Computed values

## Y(SH)2Cl [P21/m]
HSE06 results
calculated minimum direct band gap: 3.26 eV
calculated band gap with SOC: 3.26 eV